Task: estimate the r²SCAN result for ZrAuGe2 (I4/mmm).
Answer: energy above the convex hull 75 meV/atom, cohesive energy 4.64 eV per atom, density of states at the Fermi level 0.47 per eV per atom, bare linear specific-heat coefficient γb 4.40 mJ/(mol K²), density ρ 9.93 g/cm^3 and DFT+SOC formation energy -0.430 eV per atom

Q: What does PET-OMAD-S (machine-learned potential) give for tetragonal CuNbAl2 (No. 123)?
A: The S_298.15 is 108.36 J/(mol K).

Task: estimate the r²SCAN result for tetragonal ordered CaIn0.75Al0.25 (No. 123).
Answer: energy above the convex hull 38 meV/atom, cohesive energy 2.87 eV per atom, density of states at the Fermi level 0.41 per eV per atom, bare linear specific-heat coefficient γb 1.94 mJ/(mol K²) and density ρ 3.99 g/cm^3

Q: What does r²SCAN give for monoclinic LuNbO4 (No. 13)?
A: The constant-volume heat capacity at 50 K is 17.4 J/(mol K), the constant-volume heat capacity at 100 K is 47.4 J/(mol K), the constant-volume heat capacity at 200 K is 90.0 J/(mol K), the constant-volume heat capacity at 298 K is 113.4 J/(mol K), the constant-volume heat capacity at 600 K is 138.0 J/(mol K) and the constant-volume heat capacity at 1000 K is 145.2 J/(mol K).

Q: What does r2SCAN+rVV10 give for cubic Tl3VSe4 (No. 217)?
A: The vibrational entropy S_vib at T = 50 K is 112.8 J/(mol K), the vibrational entropy S_vib at T = 100 K is 209.6 J/(mol K), the vibrational entropy S_vib at T = 200 K is 328.0 J/(mol K), the vibrational entropy S_vib at T = 298 K is 403.2 J/(mol K), the vibrational entropy S_vib at T = 600 K is 539.2 J/(mol K) and the vibrational entropy S_vib at T = 1000 K is 640.0 J/(mol K).

Q: What does r²SCAN give for orthorhombic HfTiRu (No. 74)?
A: The energy above the convex hull is 69 meV/atom, the cohesive energy is 6.29 eV per atom, the density of states at the Fermi level is 0.86 per eV per atom, the bare linear specific-heat coefficient γb is 6.06 mJ/(mol K²), the density ρ is 10.6 g/cm^3 and the DFT+SOC formation energy is -0.516 eV per atom.

Task: estimate the r²SCAN result for hexagonal Sc6CuSb2 (No. 189).
Answer: energy above the convex hull 22 meV/atom, cohesive energy 4.33 eV per atom, density of states at the Fermi level 0.67 per eV per atom, bare linear specific-heat coefficient γb 14.22 mJ/(mol K²), density ρ 4.76 g/cm^3 and DFT+SOC formation energy -0.645 eV per atom

Task: estimate the r²SCAN result for rhombohedral SrYMg2Ni8 (No. 160).
Answer: energy above the convex hull 67 meV/atom, cohesive energy 4.04 eV per atom, density of states at the Fermi level 0.83 per eV per atom, bare linear specific-heat coefficient γb 23.5 mJ/(mol K²) and density ρ 6.68 g/cm^3

Q: What does r²SCAN give for GdCu4Ag (F-43m)?
A: The energy above the convex hull is 0.0 meV/atom, the cohesive energy is 3.94 eV per atom, the density of states at the Fermi level is 0.46 per eV per atom, the bare linear specific-heat coefficient γb is 6.42 mJ/(mol K²) and the density ρ is 9.58 g/cm^3.

Task: estimate the r2SCAN+rVV10 result for La2Y2O (P4/mmm).
Answer: energy above the convex hull 49 meV/atom, cohesive energy 5.26 eV per atom, density of states at the Fermi level 0.72 per eV per atom, bare linear specific-heat coefficient γb 8.55 mJ/(mol K²) and density ρ 5.91 g/cm^3

Q: What does r2SCAN+U give for monoclinic NiVO4 (No. 12)?
A: The constant-volume heat capacity at 50 K is 10.8 J/(mol K), the constant-volume heat capacity at 100 K is 39.0 J/(mol K), the constant-volume heat capacity at 200 K is 84.6 J/(mol K), the constant-volume heat capacity at 298 K is 108.6 J/(mol K), the constant-volume heat capacity at 600 K is 136.2 J/(mol K) and the constant-volume heat capacity at 1000 K is 144.6 J/(mol K).

Q: What does PBEsol+DMFT give for NbMoN (P4/nmm)?
A: The γ is 2.073 mJ/(mol K²).

Q: What does r²SCAN give for orthorhombic Sc6Ni5 (No. 71)?
A: The energy above the convex hull is 31 meV/atom, the cohesive energy is 4.71 eV per atom, the density of states at the Fermi level is 0.67 per eV per atom, the bare linear specific-heat coefficient γb is 17.4 mJ/(mol K²) and the density ρ is 5.08 g/cm^3.

Q: What does r2SCAN+rVV10 give for LaSc4Te6 (Cmcm)?
A: The energy above the convex hull is 38 meV/atom, the cohesive energy is 4.77 eV per atom, the density of states at the Fermi level is 0.50 per eV per atom, the bare linear specific-heat coefficient γb is 13.0 mJ/(mol K²), the density ρ is 5.88 g/cm^3 and the DFT+SOC formation energy is -1.480 eV per atom.

Task: estimate the PBEsol+DMFT result for rhombohedral CoNi4 (No. 166) (ε_[0001] = -1.2%, uniaxial).
Answer: γ 76.25 mJ/(mol K²)

Q: What does PBEsol+DMFT give for orthorhombic ordered Ta0.5Nb0.5WCo6 (No. 42)?
A: The γ is 45.472 mJ/(mol K²).

Task: estimate the r²SCAN result for Mg5Si2O8F2 (P21/c).
Answer: vibrational entropy S_vib at T = 50 K 5 J/(mol K), vibrational entropy S_vib at T = 100 K 36 J/(mol K), vibrational entropy S_vib at T = 200 K 141 J/(mol K), vibrational entropy S_vib at T = 298 K 243 J/(mol K), vibrational entropy S_vib at T = 600 K 483 J/(mol K) and vibrational entropy S_vib at T = 1000 K 685 J/(mol K)

Task: estimate the r²SCAN result for Rh2SbO6 (P42/mnm).
Answer: energy above the convex hull 6 meV/atom, cohesive energy 4.57 eV per atom, density of states at the Fermi level 0.21 per eV per atom, bare linear specific-heat coefficient γb 4.32 mJ/(mol K²), density ρ 7.19 g/cm^3 and DFT+SOC formation energy -1.181 eV per atom

Task: estimate the r²SCAN result for tetragonal NaAgO (No. 139).
Answer: vibrational entropy S_vib at T = 50 K 11.1 J/(mol K), vibrational entropy S_vib at T = 100 K 30.9 J/(mol K), vibrational entropy S_vib at T = 200 K 63.9 J/(mol K), vibrational entropy S_vib at T = 298 K 88.5 J/(mol K), vibrational entropy S_vib at T = 600 K 136.8 J/(mol K) and vibrational entropy S_vib at T = 1000 K 174.3 J/(mol K)

Q: What does r2SCAN, quasi-harmonic to first order, at constant pressure, with the electrons' part, if any give for cubic Y4MnGa12 (No. 229)?
A: The heat capacity at constant pressure at 300 K (r2SCAN) is 420 J/(mol K).

Q: What does r²SCAN give for cubic TbB12 (No. 225)?
A: The energy above the convex hull is 0.0 meV/atom, the density of states at the Fermi level is 0.07 per eV per atom, the bare linear specific-heat coefficient γb is 2.2 mJ/(mol K²) and the density ρ is 4.55 g/cm^3.
As measured, TbB12 (Fm-3m) has a density of 4.536 g/cm³ (X-ray density).

Q: What does r²SCAN give for cubic TaMn4Pt (No. 216)?
A: The energy above the convex hull is 220 meV/atom, the cohesive energy is 4.57 eV per atom, the density of states at the Fermi level is 0.84 per eV per atom, the bare linear specific-heat coefficient γb is 11.94 mJ/(mol K²), the density ρ is 12.04 g/cm^3 and the DFT+SOC formation energy is -0.144 eV per atom.

Q: What does r²SCAN give for tetragonal Mg3HfPd12 (No. 123)?
A: The energy above the convex hull is 10 meV/atom, the cohesive energy is 4.37 eV per atom, the density of states at the Fermi level is 0.82 per eV per atom, the bare linear specific-heat coefficient γb is 31.0 mJ/(mol K²), the density ρ is 10.32 g/cm^3 and the DFT+SOC formation energy is -0.572 eV per atom.

Q: What does r²SCAN give for orthorhombic ScHf3Pt2 (No. 26)?
A: The energy above the convex hull is 0.0 meV/atom, the cohesive energy is 6.67 eV per atom, the density of states at the Fermi level is 0.48 per eV per atom, the bare linear specific-heat coefficient γb is 6.78 mJ/(mol K²), the density ρ is 13.28 g/cm^3 and the DFT+SOC formation energy is -0.937 eV per atom.

Q: What does r²SCAN give for orthorhombic Ta5NbW6 (No. 71)?
A: The energy above the convex hull is 15 meV/atom, the cohesive energy is 7.92 eV per atom, the density of states at the Fermi level is 0.75 per eV per atom, the bare linear specific-heat coefficient γb is 21.2 mJ/(mol K²), the density ρ is 17.32 g/cm^3 and the DFT+SOC formation energy is -0.084 eV per atom.

Q: What does r²SCAN give for InAl2P3 (Pmn21)?
A: The lowest zone-centre optic mode frequency (negative when imaginary) is 64.23 1/cm, the average linear thermal expansion coefficient at 300 K is 3.562 10⁻⁶/K, the thermodynamic Grüneisen parameter γth at 300 K is 0.554, the heat capacity Cp at 300 K is 127.38 J/(mol K) and the S_298.15 is 145.74 J/(mol K).

Q: What does r²SCAN give for hexagonal CaNi2Ga (No. 194)?
A: The energy above the convex hull is 6 meV/atom, the cohesive energy is 3.93 eV per atom, the density of states at the Fermi level is 0.59 per eV per atom, the bare linear specific-heat coefficient γb is 5.60 mJ/(mol K²) and the density ρ is 5.31 g/cm^3.

Task: estimate the r²SCAN result for tetragonal Ta4NiGe (No. 124).
Answer: energy above the convex hull 45 meV/atom, cohesive energy 7.05 eV per atom, density of states at the Fermi level 0.65 per eV per atom, bare linear specific-heat coefficient γb 9.24 mJ/(mol K²), density ρ 14.67 g/cm^3 and DFT+SOC formation energy -0.334 eV per atom

Q: What does r²SCAN give for trigonal CaGeSeO6 (No. 163)?
A: The vibrational entropy S_vib at T = 50 K is 6.3 J/(mol K), the vibrational entropy S_vib at T = 100 K is 27.9 J/(mol K), the vibrational entropy S_vib at T = 200 K is 83.7 J/(mol K), the vibrational entropy S_vib at T = 298 K is 138.6 J/(mol K), the vibrational entropy S_vib at T = 600 K is 266.4 J/(mol K) and the vibrational entropy S_vib at T = 1000 K is 373.5 J/(mol K).

Task: estimate the r²SCAN result for tetragonal Pt4CuZn (No. 123).
Answer: energy above the convex hull 36 meV/atom, cohesive energy 4.95 eV per atom, density of states at the Fermi level 0.62 per eV per atom, bare linear specific-heat coefficient γb 8.76 mJ/(mol K²), density ρ 17.6 g/cm^3 and DFT+SOC formation energy -0.257 eV per atom

Task: estimate the r²SCAN result for MgPtAsO6 (P-31c).
Answer: energy above the convex hull 63 meV/atom, cohesive energy 4.43 eV per atom, density of states at the Fermi level 0.36 per eV per atom, bare linear specific-heat coefficient γb 7.56 mJ/(mol K²), density ρ 6.86 g/cm^3 and DFT+SOC formation energy -1.410 eV per atom

Task: estimate the r²SCAN result for triclinic Ba3WO6 (No. 2).
Answer: vibrational entropy S_vib at T = 50 K 38 J/(mol K), vibrational entropy S_vib at T = 100 K 102 J/(mol K), vibrational entropy S_vib at T = 200 K 206 J/(mol K), vibrational entropy S_vib at T = 298 K 283 J/(mol K), vibrational entropy S_vib at T = 600 K 441 J/(mol K) and vibrational entropy S_vib at T = 1000 K 564 J/(mol K)